crystal & space group & functional & unit-cell volume (6 atoms) [Å³] \\
\hline
Ti2NbSi3 & P-6m2 & MACE-MPA-0 (machine-learned potential) & 91.83 \\